{"formula": "Au-Pd-Ag-In compound AuPdAgIn", "sg": "#47", "xc": "optB88-vdW", "formation enthalpy [eV atom⁻¹]": -0.25}
{"formula": "yttrium platinum iodide (Y₆PtI₁₀)", "sg": "#2", "xc": "r2SCAN+rVV10", "formation enthalpy [eV atom⁻¹]": -1.52}
{"formula": "MnZn3", "sg": "I4/mmm", "xc": "r2SCAN", "formation enthalpy [eV atom⁻¹]": -0.08}
{"formula": "C8O4S2", "sg": "Pca21", "xc": "rVV10", "formation enthalpy [eV atom⁻¹]": -0.20}
{"formula": "rubidium thallium sulfide (Rb₃Tl₂S₄)", "sg": "#15", "xc": "r2SCAN+rVV10", "formation enthalpy [eV atom⁻¹]": -0.86}
{"formula": "ordered Ni₃Sn₀.₂Ge₀.₈", "sg": "#123", "xc": "r2SCAN", "formation enthalpy [eV atom⁻¹]": -0.22}
{"formula": "KTh2(PO4)3", "sg": "C2/c", "xc": "r2SCAN", "formation enthalpy [eV atom⁻¹]": -3.14}
{"formula": "O₈P₂PuRb₃", "sg": "#12", "xc": "r2SCAN", "formation enthalpy [eV atom⁻¹]": -2.69}
{"formula": "BCu₂InSe₄", "sg": "#82", "xc": "HSE06", "formation enthalpy [eV atom⁻¹]": -0.39}
{"formula": "Ba2RhPdGa6", "sg": "R-3m", "xc": "r2SCAN", "formation enthalpy [eV atom⁻¹]": -0.60}
{"formula": "lead copper oxide (PbCu₂O₂)", "sg": "#15", "xc": "vdW-DF-cx", "formation enthalpy [eV atom⁻¹]": -0.72}
{"formula": "Hf-Nb-Cu compound HfNbCu", "sg": "#129", "xc": "r2SCAN", "formation enthalpy [eV atom⁻¹]": -0.10}
{"formula": "Li16Zn8Al16Se39", "sg": "P1", "xc": "r2SCAN+rVV10", "formation enthalpy [eV atom⁻¹]": -1.12}
{"formula": "La-Nb-Sn compound LaNbSn₃", "sg": "#194", "xc": "r2SCAN", "formation enthalpy [eV atom⁻¹]": -0.46}
{"formula": "MgCdO2", "sg": "Pmmn", "xc": "r2SCAN", "formation enthalpy [eV atom⁻¹]": -2.08}
{"formula": "Cd2SnZn2Te5", "sg": "Imm2", "xc": "MACE-MPA-0 (machine-learned potential)", "formation enthalpy [eV atom⁻¹]": -0.37}